First-principles data

cristobalite-type BAsO4 (I-4)
functional: a model fitted to full electron-phonon transport (PBEsol, on bands fitted to HSE06's)
optimal orientation-averaged n-type S²σ from a model fitted to full e-ph matrix elements: 4.8 μW/(cm K²)

Ca2Ge3O8 (C2/m)
functional: a model fitted to full electron-phonon transport (PBEsol, on bands fitted to HSE06's)
optimal orientation-averaged n-type S²σ from a model fitted to full e-ph matrix elements: 4.0 μW/(cm K²)